Simulation summary

In₂Zr₇N₈ (P6̄m2) | r²SCAN | calculated density: 6.95 g/cc | atomization energy per atom: 6.51 eV/atom | electronic DOS g(E_F): 0.169 per eV per atom
CuMnO₃F (C2/m) | r2SCAN+U+rVV10 | calculated density: 5.44 g/cc | energy relative to competing phases: 155 meV/atom | electronic DOS g(E_F): 0.09 per eV per atom
amorphous Al₀.₆₅Si₀.₃₅O₁.₆₇₅ | r2SCAN+rVV10 (remark: a learned potential made the glass) | mass density (ρ): 2.869 g/cc | modulus of elasticity in tension: 116.430 GPa | average cation coordination number: 4.338 | mean bond length: 1.753 angstrom | per-atom formation energy: -3.091 eV/atom
LaSe2 (P21/c) | r²SCAN | calculated density: 6.23 g/cc | energy relative to competing phases: -7 meV/atom | atomization energy per atom: 5.02 eV/atom
In₃GaO₆ (R3̄) | r²SCAN | calculated density: 6.93 g/cc | energy relative to competing phases: 19 meV/atom | atomization energy per atom: 4.57 eV/atom
Ac₂Ag₅Zn₅ (Pmmm) | r²SCAN | calculated density: 8.92 g/cc | energy relative to competing phases: 4 meV/atom | atomization energy per atom: 2.64 eV/atom | electronic DOS g(E_F): 0.50 per eV per atom
amorphous Zn₀.₆₈Sn₀.₃₂O₁.₃₂ | r2SCAN+rVV10 (remark: a learned potential made the glass) | mass density (ρ): 6.183 g/cc | modulus of elasticity in tension: 116.613 GPa | average cation coordination number: 4.866 | mean bond length: 2.029 angstrom | per-atom formation energy: -1.654 eV/atom
Au2Mg (P63/mmc) | r²SCAN | calculated density: 13.32 g/cc | mean nearest-neighbor separation: 2.719 angstrom | a-axis length: 4.606 angstrom | c lattice constant: 5.678 angstrom | mean distance between the magnesium site and the 11 closest atoms: 2.886 angstrom
Ba4Sr3 (I4/mmm) | r²SCAN | calculated density: 3.07 g/cc
amorphous La₀.₅₄Si₀.₄₆OxNy (N/(N+O) = 0.23) | r2SCAN+rVV10 (remark: a learned potential made the glass) | mass density (ρ): 5.002 g/cc | modulus of elasticity in tension: 88.697 GPa | average cation coordination number: 5.614 | mean bond length: 2.255 angstrom | per-atom formation energy: -2.985 eV/atom
PdSn (P63/mmc) | r²SCAN | calculated density: 9.29 g/cc | energy relative to competing phases: 18 meV/atom | atomization energy per atom: 4.17 eV/atom | electronic DOS g(E_F): 0.45 per eV per atom
GeSi₄C₅ (I4̄) | r²SCAN | calculated density: 3.83 g/cc | energy relative to competing phases: 75 meV/atom | atomization energy per atom: 6.23 eV/atom
PdGeS₃ (Pnnm) | rev-vdW-DF2 | calculated density: 4.06 g/cc | energy relative to competing phases: 12 meV/atom [experimental value: PdGeS3 (monoclinic): density 4.298 g/cm³ (X-ray density)]
FeCl₂ (P3̄m1) | r2SCAN+U+rVV10 | calculated density: 3.25 g/cc [experimental value: FeCl2 (lawrencite, R-3m): density 3.16 g/cm³ (specific gravity)]
Ca₂TiO₄ (Pba2) | r²SCAN | calculated density: 3.66 g/cc | atomization energy per atom: 6.25 eV/atom
amorphous Ge₂₃Se₄₂Te₃₅ | r2SCAN+rVV10 (remark: a learned potential made the glass) | mass density (ρ): 4.78 g/cc
CaAl₄ (I4/mmm) | r²SCAN | calculated density: 2.34 g/cc [experimental value: CaAl4 (phase not stated): density 2.33 g/cm³ (X-ray density)]
AuSi (Cmcm) | r²SCAN | calculated density: 9.62 g/cc | energy relative to competing phases: 80 meV/atom | atomization energy per atom: 3.98 eV/atom | electronic DOS g(E_F): 0.35 per eV per atom
α-CoSn₃ | r²SCAN | calculated density: 8.16 g/cc
Y₂HfSi (Pbcm) | r²SCAN | calculated density: 6.32 g/cc | energy relative to competing phases: 67 meV/atom | atomization energy per atom: 5.31 eV/atom | electronic DOS g(E_F): 0.72 per eV per atom
Pt₂In₁₄Ga₃O₈F₁₅ (R3̄) | r²SCAN | calculated density: 6.52 g/cc
Mo2Sb3P2 (Pmm2) | r2SCAN+rVV10 | calculated density: 6.95 g/cc | energy relative to competing phases: 49 meV/atom | atomization energy per atom: 4.29 eV/atom | electronic DOS g(E_F): 0.43 per eV per atom
amorphous Si₀.₄₉Y₀.₂₉Sc₀.₂₂O₁.₇₄₅ | a learned potential | mass density (ρ): 3.524 g/cc | number density (ρ_N): 75.301 atoms/nm³ | average cation coordination number: 5.171
Sr₃Ti₂VO₈ (P3̄m1) | r2SCAN+U | calculated density: 4.50 g/cc
amorphous Ge₅₀Se₃₉Si₁₁ | r2SCAN+rVV10 (remark: a learned potential made the glass) | mass density (ρ): 4.51 g/cc
Cu₂Hg₂SnSe₅ (C222₁) | r2SCAN+rVV10 | calculated density: 6.87 g/cc | energy relative to competing phases: 16 meV/atom | atomization energy per atom: 2.97 eV/atom | electronic DOS g(E_F): 0.01 per eV per atom
amorphous Si₀.₆₂Ta₀.₂Mg₀.₁₈OxNy (N/(N+O) = 0.36) | a learned potential | mass density (ρ): 3.976 g/cc | number density (ρ_N): 75.906 atoms/nm³ | average cation coordination number: 4.359
CsCd(NO2)3 (R3) | r2SCAN+rVV10 | calculated density: 4.04 g/cc | energy relative to competing phases: 101 meV/atom | atomization energy per atom: 3.80 eV/atom
Sc6Hf4C8Bi (P2/m) | r²SCAN | calculated density: 7.27 g/cc | energy relative to competing phases: 14 meV/atom | atomization energy per atom: 6.78 eV/atom | electronic DOS g(E_F): 0.16 per eV per atom
Ti₄W (P2₁/m) | r²SCAN | calculated density: 7.39 g/cc
B₁₂Fe₈₁Ni₇ glass | r²SCAN (remark: a learned potential made the glass) | mass density (ρ): 7.543 g/cc | average coordination number: 12.31 | mean bond length: 2.508 angstrom | per-atom formation energy: 0.070 eV/atom
cubic Nb₃Sn | r²SCAN | calculated density: 8.85 g/cc [experimental value: density 8.95 g/cm³ (Cr3Si type)]